triclinic TaNbW₂BC (space group P1, #1) by HSE06 → unit-cell volume 159.5 Å³, number of atoms in the cell 12
monoclinic Mn₃VIn₂B₄ (space group Cm, #8) by PBE (remark: doubtful) → conventional cell volume (Z = 2) 218.5 Å³
Co3Pt2 (space group P-3m1) by MACE-MPA-0 (machine-learned potential) → unit cell volume 132.2 Å³, number of formula units Z 2
V7Ru (space group Im-3m) by MACE-MPA-0 (machine-learned potential) → conventional cell volume (16 atoms) 216.0 Å³